First-principles data

NbWMo6 (P4/mmm); r2SCAN; electrons per atom (filled shells, Nb 4d) 4.1; band centre from the Fermi level (filled shells, Nb 4d) -2.60 eV; electrons per atom (filled shells, W 5d) 4.8; band centre from the Fermi level (filled shells, W 5d) -2.93 eV; electrons per atom (filled shells, Mo 4d) 5.2; band centre from the Fermi level (filled shells, Mo 4d) -2.77 eV
Ba2LaYSe4 (P2/m, monoclinic); r²SCAN+rVV10; electrons per atom (filled shells, Se 4p) 4.9; band centre from the Fermi level (filled shells, Se 4p) -4.22 eV
C18H20N6O10 (C2, monoclinic); r²SCAN+rVV10; electrons per atom (filled shells, C 2p) 2.6; band centre from the valence band top (filled shells, C 2p) -5.06 eV; electrons per atom (filled shells, H 1s) 0.6; band centre from the valence band top (filled shells, H 1s) -6.30 eV; electrons per atom (filled shells, O 2p) 4.6; band centre from the valence band top (filled shells, O 2p) -3.69 eV
CaIr2In5 (Immm, orthorhombic); r2SCAN; electrons per atom (filled shells, Ir 5d) 8.2; band centre from the Fermi level (filled shells, Ir 5d) -2.32 eV; electrons per atom (filled shells, In 5s) 1.1; band centre from the Fermi level (filled shells, In 5s) -5.78 eV; electrons per atom (filled shells, In 5p) 2.1; band centre from the Fermi level (filled shells, In 5p) -3.41 eV
Sc6AgAu5 (Cmmm, orthorhombic); r2SCAN; electrons per atom (filled shells, Sc 3d) 1.9; band centre from the Fermi level (filled shells, Sc 3d) -2.34 eV; electrons per atom (filled shells, Ag 4d) 9.7; band centre from the Fermi level (filled shells, Ag 4d) -5.34 eV; electrons per atom (filled shells, Au 5d) 9.6; band centre from the Fermi level (filled shells, Au 5d) -5.23 eV
Ca5In2P6 (Pbam); r2SCAN; electrons per atom (filled shells, In 5s) 1.1; band centre from the valence band top (filled shells, In 5s) -6.86 eV; electrons per atom (filled shells, In 5p) 2.0; electrons per atom (filled shells, P 3p) 4.4; band centre from the valence band top (filled shells, P 3p) -2.34 eV
Hf3Co8In (P3m1); r2SCAN; electrons per atom (filled shells, Hf 5d) 3.2; band centre from the Fermi level (filled shells, Hf 5d) -2.79 eV; electrons per atom (filled shells, Co 3d) 7.8; band centre from the Fermi level (filled shells, Co 3d) -2.62 eV; electrons per atom (filled shells, In 5s) 1.2; band centre from the Fermi level (filled shells, In 5s) -7.01 eV
Ti2SnP (R3m); r2SCAN; electrons per atom (filled shells, P 3p) 3.8; band centre from the Fermi level (filled shells, P 3p) -4.29 eV
Ba3Zn2In3 (Cmcm, orthorhombic); r2SCAN; electrons per atom (filled shells, In 5p) 3.1; band centre from the Fermi level (filled shells, In 5p) -1.44 eV
Ir5Pd (Cmmm, orthorhombic); r2SCAN; electrons per atom (filled shells, Ir 5d) 7.8; band centre from the Fermi level (filled shells, Ir 5d) -3.85 eV; electrons per atom (filled shells, Pd 4d) 9.1; band centre from the Fermi level (filled shells, Pd 4d) -3.99 eV
Rb2NaLiS2 (Ibam); r²SCAN+rVV10; electrons per atom (filled shells, Rb 4p) 6.0; band centre from the valence band top (filled shells, Rb 4p) -10.68 eV; electrons per atom (filled shells, S 3p) 5.4; band centre from the valence band top (filled shells, S 3p) -0.76 eV
kieserite-type MgSeO4·H2O (C2/c, monoclinic); r2SCAN; electrons per atom (filled shells, H 1s) 0.4; band centre from the valence band top (filled shells, H 1s) -6.92 eV; electrons per atom (filled shells, Se 4p) 1.4; band centre from the valence band top (filled shells, Se 4p) -5.29 eV; electrons per atom (filled shells, O 2p) 5.0; band centre from the valence band top (filled shells, O 2p) -2.53 eV
YSc3 (Pmmn); r2SCAN; electrons per atom (filled shells, Y 4d) 2.3; band centre from the Fermi level (filled shells, Y 4d) -1.11 eV; electrons per atom (filled shells, Sc 3d) 1.8; band centre from the Fermi level (filled shells, Sc 3d) -0.92 eV